Simulation summary

Ti$_2$Rh$_3$Zn$_2$ (C2/m) was studied in r2SCAN, where its colour CIELAB (L*) equals 76, its colour CIELAB (a*) equals 1, its colour CIELAB (b*) equals -3 and its colour CIELAB (C*) equals 3.

Within r2SCAN, PtAu6Zn10 (P-31m) is found to have a colour CIELAB (L*) of 88, a colour CIELAB (a*) of 0.00, a colour CIELAB (b*) of 4 and a colour CIELAB (C*) of 4.

La$_2$Y$_2$CBi$_2$ (I4/mmm) was studied in r2SCAN+rVV10, where its colour CIELAB (L*) equals 66, its colour CIELAB (a*) equals -3, its colour CIELAB (b*) equals -3 and its colour CIELAB (C*) equals 4.

Ba$_5$Au$_4$In (P4/mmm) was studied in r2SCAN, where its colour CIELAB (L*) equals 73, its colour CIELAB (a*) equals -1, its colour CIELAB (b*) equals 8 and its colour CIELAB (C*) equals 8.

Ba$_6$PtAu$_5$ (Cmmm) was studied in r2SCAN, where its colour CIELAB (L*) equals 62, its colour CIELAB (a*) equals -2, its colour CIELAB (b*) equals -3 and its colour CIELAB (C*) equals 4.

ZrCr$_2$ (I4$_1$/amd) was studied in r2SCAN, where its colour CIELAB (L*) equals 80, its colour CIELAB (a*) equals -2, its colour CIELAB (b*) equals 4 and its colour CIELAB (C*) equals 4.

CeRuIn (C2/m) was studied in r2SCAN, where its colour CIELAB (L*) equals 75, its colour CIELAB (a*) equals 0.00, its colour CIELAB (b*) equals 3 and its colour CIELAB (C*) equals 3.

Within r2SCAN, Au$_5$Zn$_6$ (Immm) is found to have a colour CIELAB (L*) of 88, a colour CIELAB (a*) of 1, a colour CIELAB (b*) of 8 and a colour CIELAB (C*) of 8.